DFT (PBEsol) run on BeHg2Zn2Te5 in R3m finished: unit-cell volume (hexagonal axes, Z = 3) = 878.5 Å³, volume per atom = 29.28 Å³
PET-OMAD-S (machine-learned potential) run on rhombohedral elemental antimony in R-3m, no. 166 finished: cell volume V (hexagonal axes, 6 atoms) = 178.6 Å³, volume per atom = 29.77 Å³
r2SCAN meta-GGA run on SrOs2F11 (strontium osmium fluoride) in I4/mcm, no. 140 finished: unit cell volume (Z = 4) = 871.9 Å³, volume per atom = 15.57 Å³
r2SCAN meta-GGA run on Y4Ir7Si6 (yttrium iridium silicide) in Im-3m, no. 229 finished: unit cell volume (Z = 2) = 563.2 Å³
SevenNet-l3i5 (machine-learned potential) run on Ti4CoCu3 intermetallic in I4mm, no. 107 finished: cell volume V (16 atoms) = 225.7 Å³
r2SCAN meta-GGA run on As1 Mn2 P1 in P-6m2, no. 187 finished: unit cell volume = 62.40 Å³, number of formula units Z = 1
HSE06+D3 run on Ag1 Cd1 Cu1 Si1 Te4 in I-4, no. 82 finished: cell volume V (16 atoms) = 452.3 Å³, volume per atom = 28.27 Å³
SevenNet-0+D3(BJ) (machine-learned potential) run on F2 O6 P2 Te1 in P-3, no. 147 finished: unit cell volume = 162.0 Å³, number of formula units Z = 1, volume per atom = 14.73 Å³
HISS run on Cu2AlSi2 (copper aluminum silicide) in P-3m1, no. 164 finished: unit cell volume (5 atoms) = 73.27 Å³, volume per atom = 14.65 Å³
DFT (PBEsol) run on CrPt3Si4 (chromium platinum silicide) in R3, no. 146 finished: unit cell volume (hexagonal axes, Z = 3) = 324.3 Å³, volume per atom = 13.51 Å³
r2SCAN+rVV10 run on As1 In2 Sb1 in P212121, no. 19 finished: cell volume V = 490.9 Å³, number of formula units Z = 4
r2SCAN+D3(BJ)-ATM run on O3 S1 Si2 in C2, no. 5 finished: unit cell volume = 194.6 Å³, number of formula units Z = 2